First-principles data

Crystal  Method  log10 of the direct Auger recombination coefficient for holes [cm⁶/s]
GaIn₃As₃P under −1% strain  golden rule with model ε(q) on k·p from HSE with spin-orbit coupling, exact exchange interpolated by composition  -28.26